Calculated properties

According to MS-B86bl, NbS (P-6m2) (+1% biaxial strain in the (10-10) plane) has a density of states within about 0.2 eV of the Fermi level of 0.626 states/eV per atom, a mean Fermi velocity of 5.804 10⁵ m/s, an energy relative to the unstrained cell of 3.077 meV/atom and a mean in-plane stress, positive in tension of 3.469 GPa.
According to PBEsol, AuSnIn₂ (Pm, #6) (on the lattice of AuAgIn2) (remark: doubtful: it relaxed to a cell whose proportions differ from the given one's by over 8%) has a density of states within about 0.2 eV of the Fermi level of 0.352 states/eV per atom, a mean Fermi velocity of 10.45 10⁵ m/s, a Drude plasma energy (mean over directions) of 8.472 eV and a resistivity times mean free path, ρλ (mean over directions) of 8.587 10⁻¹⁶ Ω m².
According to PBEsol, IrCuAl₂ (Cmme, #67) (-2.4% uniaxial strain along [010]) has a density of states within about 0.2 eV of the Fermi level of 0.088 states/eV per atom, an energy relative to the unstrained cell of 7.384 meV/atom and a uniaxial stress, positive in tension of -7.443 GPa.
At the LDA level, Sn₂PtTe₆ (P-3m1, #164) shows a density of states within about 0.2 eV of the Fermi level of 0.422 states/eV per atom.